Computed values

RuCo3Ni2Si4 in Fmm2
functional: OFR2
remark: doubtful: it includes the strain energy of another functional's geometry
energy relative to the P2/m order: 3.581 meV/atom